DFT results

Q: What does r2SCAN+rVV10 with HSE06 band edges give for antisite silver on the tin sublattice (Ag_Sn) in Ag2SnTe2Se (Cmc21) (at the allowed chemical potentials that minimize its formation energy) (remark: further charges may be stable)?
A: The defect formation energy at mid-gap is 1.25 eV.

Task: estimate the SevenNet-l3i5 (machine-learned potential) result for Ti3Pt2PdIn2Al (Amm2).
Answer: isotropic shear modulus μ (Hill approximation) 22.89 GPa, aggregate Young's modulus Y (VRH) 64.35 GPa, Poisson's ratio from the Hill-averaged bulk and shear moduli 0.406, polycrystalline longitudinal sound velocity 3.881 km/s, transverse sound velocity vt of the polycrystalline aggregate 1.546 km/s and Debye temperature from elastic constants 201.7 K

Task: estimate the r2SCAN with HSE06 band edges result for a vacancy on the sulfur sublattice (V_S) in kesterite Ag2ZnGeS4 (I-4) (at the allowed chemical potentials that minimize its formation energy).
Answer: defect formation energy at the valence band maximum (q = +2) 0.37 eV, defect formation energy at the valence band maximum (q = +1) 0.94 eV and defect formation energy at the valence band maximum (q = 0) 1.59 eV

Q: What does r²SCAN give for Pa2CrSi2 (C2/m)?
A: The formation energy per atom is -0.4 eV atom⁻¹.

Q: What does r²SCAN give for the LiCu2P (10-10) surface (P-3m1) (slab: large)?
A: The r²SCAN adsorption energy of H is -0.34 eV.

Q: What does r2SCAN+rVV10 give for InAlS3 (Cmc21)?
A: The principal EFG component Vzz at the In site is 12.2 ×10²¹ V/m², the asymmetry parameter of the electric field gradient at In is 0.68, the modulus of the indium nuclear quadrupole coupling e²Qq/h is 228 MHz, the frequency of the uppermost In NQR line is 36.6 MHz, the principal EFG component Vzz at the Al site is 0.86 ×10²¹ V/m² and the asymmetry parameter of the electric field gradient at Al is 0.23.

Task: estimate the a dielectric-dependent hybrid with spin–orbit coupling result for Ba0.5Sr0.5Zr0.75Sn0.25O3/LaInO3, strained to PrScO3 (001).
Answer: hole barrier from the first layer into the second layer -0.810 eV, computed energy gap of the first layer 6.157 eV and computed energy gap of the second layer 4.899 eV

Q: What does HSE06 give for HfInSn (Cmcm)?
A: The computed E_gap is 0.0 eV.

Q: What does MGGAC give for CrPt6Cu (Fm-3m) (external pressure of 2 GPa)?
A: The mean density of states in a window of roughly ±0.2 eV centred on EF is 1.082 states/eV per atom, the degree of spin polarisation around EF is 12.17 % and the maximum local spin moment is 3.341 μ_B.

Task: estimate the r2SCAN+rVV10 result for ZrWSe4 (R3m) (2 + 2 superlattice).
Answer: atomic volume 23 Å³ per atom

Q: What does r²SCAN give for K2LiAlCl6 (Fm-3m)?
A: The principal EFG component Vzz at the K site is 0.00 ×10²¹ V/m², the principal EFG component Vzz at the Li site is 0.00 ×10²¹ V/m², the principal EFG component Vzz at the Al site is 0.00 ×10²¹ V/m², the principal EFG component Vzz at the Cl site is 11.4 ×10²¹ V/m², the asymmetry parameter of the electric field gradient at Cl is 0.00 and the modulus of the chlorine nuclear quadrupole coupling e²Qq/h is 22.5 MHz.

Q: What does r2SCAN+rVV10 give for C13H15N3O2 (P-1)?
A: The mean Bader basin volume V_Bader of C is 9.3 Å3, the mean Bader basin volume V_Bader of H is 5.9 Å3, the mean Bader basin volume V_Bader of O is 15.1 Å3 and the mean Bader basin volume V_Bader of N is 13.8 Å3.